Task: estimate the PET-OMat-S (machine-learned potential) result for Al2Ga2PAs3 in Cm.
Answer: cell volume V 366.9 Å³, number of formula units Z 2 and volume per atom 22.93 Å³

Q: What does r2SCAN+rVV10 give for MgBa3Te2S3 in P63/m?
A: The unit-cell volume (18 atoms) is 554.0 Å³.

Task: estimate the r2SCAN result for β-beryllium chloride.
Answer: cell volume 2120 Å³ and number of atoms in the cell 96

Task: estimate the r2SCAN-L result for thallium arsenic selenide (Tl3AsSe3) in R3m.
Answer: conventional cell volume (hexagonal axes, 21 atoms) 639.9 Å³

Q: What does r2SCAN give for the Ta-Mn-Co compound TaMnCo2 in Fm-3m?
A: The unit cell volume is 210.6 Å³ and the number of formula units Z is 4.

Q: What does HSE06 give for the Cr-Al compound Cr4Al in C2/m?
A: The unit-cell volume (10 atoms) is 116.3 Å³ and the volume per atom is 11.63 Å³.

Task: estimate the r2SCAN result for NbO5As in Pna21.
Answer: conventional cell volume (28 atoms) 429.5 Å³

Task: estimate the r2SCAN+rVV10 result for orthorhombic germanium telluride.
Answer: conventional cell volume (Z = 4) 215.1 Å³ and volume per atom 26.88 Å³